Calculated properties

According to DFT-r2SCAN, AgOs(PO4)2 in C2/m has a me* (DOS) of 12 m_e, an effective density of states in the conduction band at 300 K of 1e+21 per cm³, an energy of the next same-spin conduction band above the lowest conduction band of 0.14 eV, a hole mass of 6.8 m_e, a hole density-of-states effective mass of 9.9 m_e and an effective density of states for holes at T = 300 K of 7.8e+20 per cm³.
At the DFT-r2SCAN level, Ba3Sc2O5F2 in I4/mmm shows a me* (DOS) of 0.74 m_e, an effective density of states in the conduction band at 300 K of 1.6e+19 per cm³, a splitting between the lowest and second-lowest conduction bands of 0.02 eV, a hole mass of 2.0 m_e, a hole density-of-states effective mass of 4.1 m_e and an effective density of states for holes at T = 300 K of 2.1e+20 per cm³.
According to r2SCAN+rVV10, Cs6H5F in C2/m has a me* (DOS) of 1.3 m_e, an effective density of states in the conduction band at 300 K of 3.8e+19 per cm³, a splitting between the lowest and second-lowest conduction bands of 0.50 eV, a hole mass of 1.2 m_e, a hole density-of-states effective mass of 2.3 m_e and an effective density of states for holes at T = 300 K of 8.9e+19 per cm³.
At the r2SCAN+U level, CaIrO3-type NaCoF3 shows a me* (DOS) of 34 m_e, an effective density of states in the conduction band at 300 K of 4.9e+21 per cm³, an energy of the next same-spin conduction band above the lowest conduction band of 0.91 eV, a hole mass of 12 m_e, a hole density-of-states effective mass of 16 m_e and an effective density of states for holes at T = 300 K of 1.7e+21 per cm³.
At the r2SCAN+rVV10 level, C5H15B10IO2 in P-1 shows a me* (DOS) of 6.1 m_e, an effective density of states in the conduction band at 300 K of 3.8e+20 per cm³, a splitting between the lowest and second-lowest conduction bands of 0.04 eV, a hole density-of-states effective mass of 20 m_e, an effective density of states for holes at T = 300 K of 2.3e+21 per cm³ and an energy separation between the two highest valence bands of 0.03 eV.
According to r2SCAN+rVV10, C9H14AgN5S3 in P6_3/m has a me* (DOS) of 1.5 m_e, an effective density of states in the conduction band at 300 K of 4.7e+19 per cm³, a splitting between the lowest and second-lowest conduction bands of 0.05 eV, a hole mass of 6.1 m_e, a hole density-of-states effective mass of 7.6 m_e and an effective density of states for holes at T = 300 K of 5.2e+20 per cm³.
According to r2SCAN+rVV10, Ca3As2 in R-3c has a me* (DOS) of 0.25 m_e, an effective density of states in the conduction band at 300 K of 3.2e+18 per cm³, a splitting between the lowest and second-lowest conduction bands of 0.78 eV, a hole mass of 1.2 m_e, a hole density-of-states effective mass of 2.9 m_e and an effective density of states for holes at T = 300 K of 1.2e+20 per cm³.
At the r2SCAN+rVV10 level, AuGa4S7 (gold gallium sulfide) in Pmn2_1 shows a me* (DOS) of 4.2 m_e, an effective density of states in the conduction band at 300 K of 2.1e+20 per cm³, an energy of the next same-spin conduction band above the lowest conduction band of 0.00 eV, a hole mass of 1.7 m_e, a hole density-of-states effective mass of 5.3 m_e and an effective density of states for holes at T = 300 K of 3.1e+20 per cm³.
According to DFT-r2SCAN, Cs3BaMg2H9 (cesium barium magnesium hydride) in P-3m1 has a me* (DOS) of 1.1 m_e, an effective density of states in the conduction band at 300 K of 2.9e+19 per cm³, a splitting between the lowest and second-lowest conduction bands of 0.66 eV, a hole mass of 1.0 m_e, a hole density-of-states effective mass of 4.0 m_e and an effective density of states for holes at T = 300 K of 2e+20 per cm³.
At the DFT-r2SCAN level, Cs2AgH3 (cesium silver hydride) in C2/c shows a me* (DOS) of 0.69 m_e, an effective density of states in the conduction band at 300 K of 1.4e+19 per cm³, a splitting between the lowest and second-lowest conduction bands of 1.00 eV, a hole mass of 2.4 m_e, a hole density-of-states effective mass of 6.5 m_e and an effective density of states for holes at T = 300 K of 4.1e+20 per cm³.
At the r2SCAN+U level, Na3InCr2O6 (sodium indium chromium oxide) in C2/m shows a me* (DOS) of 2.3 m_e, an effective density of states in the conduction band at 300 K of 8.5e+19 per cm³, an energy of the next same-spin conduction band above the lowest conduction band of 0.33 eV, an E_CBM(opposite spin) − E_CBM of 0.30 eV, a hole mass of 4.8 m_e and a hole density-of-states effective mass of 5.8 m_e.
At the DFT-r2SCAN level, V4Co5Sb5 (vanadium cobalt antimonide) in I-4 shows a me* (DOS) of 3.3 m_e, an effective density of states in the conduction band at 300 K of 1.5e+20 per cm³, a splitting between the lowest and second-lowest conduction bands of 0.11 eV, a hole mass of 2.7 m_e, a hole density-of-states effective mass of 7.1 m_e and an effective density of states for holes at T = 300 K of 4.8e+20 per cm³.
At the r2SCAN+rVV10 level, Cs4Au2HBr in P2/m shows a me* (DOS) of 0.89 m_e, an effective density of states in the conduction band at 300 K of 2.1e+19 per cm³, a splitting between the lowest and second-lowest conduction bands of 0.07 eV, a hole mass of 1.2 m_e, a hole density-of-states effective mass of 1.5 m_e and an effective density of states for holes at T = 300 K of 4.4e+19 per cm³.
According to r2SCAN+U, gillespite-type BaCrSi4O10 has a me* (DOS) of 0.67 m_e, an effective density of states in the conduction band at 300 K of 1.4e+19 per cm³, an energy of the next same-spin conduction band above the lowest conduction band of 0.29 eV, a hole density-of-states effective mass of 17 m_e, an effective density of states for holes at T = 300 K of 1.7e+21 per cm³ and a splitting between the top valence band and the next same-spin band of 0.00 eV.
According to DFT-r2SCAN, benitoite-type KCdP3O9 has a me* (DOS) of 0.53 m_e, an effective density of states in the conduction band at 300 K of 9.8e+18 per cm³, a splitting between the lowest and second-lowest conduction bands of 1.45 eV, a hole mass of 4.6 m_e, a hole density-of-states effective mass of 8.5 m_e and an effective density of states for holes at T = 300 K of 6.3e+20 per cm³.
At the r2SCAN+U level, Bi2NiO6 in P42/mnm shows a me* (DOS) of 0.58 m_e, an effective density of states in the conduction band at 300 K of 1.1e+19 per cm³, an energy of the next same-spin conduction band above the lowest conduction band of 1.79 eV, a hole mass of 8.2 m_e, a hole density-of-states effective mass of 14 m_e and an effective density of states for holes at T = 300 K of 1.3e+21 per cm³.
At the DFT-r2SCAN level, NaInGe2O6 in C2/c shows a me* (DOS) of 0.34 m_e, an effective density of states in the conduction band at 300 K of 4.9e+18 per cm³, a splitting between the lowest and second-lowest conduction bands of 2.78 eV, a hole mass of 3.9 m_e, a hole density-of-states effective mass of 6.7 m_e and an effective density of states for holes at T = 300 K of 4.4e+20 per cm³.
At the r2SCAN+U+rVV10 level, SrIn2TiF8 in P2/m shows a me* (DOS) of 2.8 m_e, an effective density of states in the conduction band at 300 K of 1.1e+20 per cm³, a splitting between the lowest and second-lowest conduction bands of 0.00 eV, a hole mass of 1.1 m_e, a hole density-of-states effective mass of 1.4 m_e and an effective density of states for holes at T = 300 K of 4.2e+19 per cm³.
According to DFT-r2SCAN, alpha'-Sr2SiO4 in Pnma has a me* (DOS) of 0.45 m_e, an effective density of states in the conduction band at 300 K of 7.6e+18 per cm³, a splitting between the lowest and second-lowest conduction bands of 0.89 eV, a hole mass of 2.9 m_e, a hole density-of-states effective mass of 3.0 m_e and an effective density of states for holes at T = 300 K of 1.3e+20 per cm³.
According to DFT-r2SCAN, PrNdPm2N4 in P2/m has a me* (DOS) of 0.36 m_e, an effective density of states in the conduction band at 300 K of 5.4e+18 per cm³, a splitting between the lowest and second-lowest conduction bands of 0.00 eV, a hole mass of 0.48 m_e, a hole density-of-states effective mass of 1.2 m_e and an effective density of states for holes at T = 300 K of 3.3e+19 per cm³.
According to r2SCAN+rVV10, C4H12Cl4Se2Te in P2_1/c has a me* (DOS) of 3.1 m_e, an effective density of states in the conduction band at 300 K of 1.4e+20 per cm³, a splitting between the lowest and second-lowest conduction bands of 0.00 eV, a hole mass of 0.91 m_e, a hole density-of-states effective mass of 1.4 m_e and an effective density of states for holes at T = 300 K of 4.1e+19 per cm³.
At the DFT-r2SCAN level, BaAlH4I in C2/m shows a me* (DOS) of 0.79 m_e, an effective density of states in the conduction band at 300 K of 1.8e+19 per cm³, a splitting between the lowest and second-lowest conduction bands of 1.16 eV, a hole mass of 1.5 m_e, a hole density-of-states effective mass of 2.7 m_e and an effective density of states for holes at T = 300 K of 1.1e+20 per cm³.
At the r2SCAN+rVV10 level, Te2Se in P6_3mc shows a me* (DOS) of 0.47 m_e, an effective density of states in the conduction band at 300 K of 8e+18 per cm³, a splitting between the lowest and second-lowest conduction bands of 0.38 eV, a hole mass of 0.42 m_e, a hole density-of-states effective mass of 2.2 m_e and an effective density of states for holes at T = 300 K of 8.4e+19 per cm³.
At the r2SCAN+U level, CrNpF6 (chromium neptunium fluoride) in R-3 shows a me* (DOS) of 5.0 m_e, an effective density of states in the conduction band at 300 K of 2.8e+20 per cm³, an energy of the next same-spin conduction band above the lowest conduction band of 0.00 eV, an E_CBM(opposite spin) − E_CBM of 1.11 eV, a hole mass of 29 m_e and a hole density-of-states effective mass of 21 m_e.
According to DFT-r2SCAN, Tl2CrO4 (thallium chromium oxide) in Pnma has a me* (DOS) of 5.3 m_e, an effective density of states in the conduction band at 300 K of 3e+20 per cm³, a splitting between the lowest and second-lowest conduction bands of 0.00 eV, a hole mass of 1.8 m_e, a hole density-of-states effective mass of 3.2 m_e and an effective density of states for holes at T = 300 K of 1.4e+20 per cm³.
At the r2SCAN+U+rVV10 level, RaCoCl4 (radium cobalt chloride) in I4_1/amd shows a me* (DOS) of 24 m_e, an effective density of states in the conduction band at 300 K of 3e+21 per cm³, an energy of the next same-spin conduction band above the lowest conduction band of 0.00 eV, a hole mass of 7.6 m_e, a hole density-of-states effective mass of 8.4 m_e and an effective density of states for holes at T = 300 K of 6.1e+20 per cm³.
According to DFT-r2SCAN, Na2SnGe2O6(OH)2 in P-1 has a me* (DOS) of 0.42 m_e, an effective density of states in the conduction band at 300 K of 6.8e+18 per cm³, a splitting between the lowest and second-lowest conduction bands of 1.38 eV, a hole mass of 15 m_e, a hole density-of-states effective mass of 13 m_e and an effective density of states for holes at T = 300 K of 1.2e+21 per cm³.
At the r2SCAN+rVV10 level, Cs2HfBrCl5 in I4mm shows a me* (DOS) of 6.6 m_e, an effective density of states in the conduction band at 300 K of 4.3e+20 per cm³, a splitting between the lowest and second-lowest conduction bands of 0.00 eV, a hole mass of 1.9 m_e, a hole density-of-states effective mass of 3.5 m_e and an effective density of states for holes at T = 300 K of 1.6e+20 per cm³.
According to r2SCAN+rVV10, K3Y2ScS6 (potassium yttrium scandium sulfide) in C2/m has a me* (DOS) of 1.5 m_e, an effective density of states in the conduction band at 300 K of 4.7e+19 per cm³, a splitting between the lowest and second-lowest conduction bands of 0.29 eV, a hole mass of 0.85 m_e, a hole density-of-states effective mass of 1.6 m_e and an effective density of states for holes at T = 300 K of 5.2e+19 per cm³.
At the DFT-r2SCAN level, SrCCl in C2/m shows a me* (DOS) of 1.7 m_e, an effective density of states in the conduction band at 300 K of 5.5e+19 per cm³, a splitting between the lowest and second-lowest conduction bands of 1.16 eV, a hole mass of 3.9 m_e, a hole density-of-states effective mass of 6.0 m_e and an effective density of states for holes at T = 300 K of 3.7e+20 per cm³.
According to r2SCAN+rVV10, PbInPuBr6 (lead indium plutonium bromide) in P-31c has a me* (DOS) of 16 m_e, an effective density of states in the conduction band at 300 K of 1.5e+21 per cm³, an energy of the next same-spin conduction band above the lowest conduction band of 0.00 eV, an E_CBM(opposite spin) − E_CBM of 1.64 eV, a hole density-of-states effective mass of 20 m_e and an effective density of states for holes at T = 300 K of 2.2e+21 per cm³.
At the DFT-r2SCAN level, Sr3MgRu2O9 (strontium magnesium ruthenium oxide) in P2_1/c shows a me* (DOS) of 5.5 m_e, an effective density of states in the conduction band at 300 K of 3.3e+20 per cm³, an energy of the next same-spin conduction band above the lowest conduction band of 0.00 eV, a hole mass of 4.2 m_e, a hole density-of-states effective mass of 8.6 m_e and an effective density of states for holes at T = 300 K of 6.4e+20 per cm³.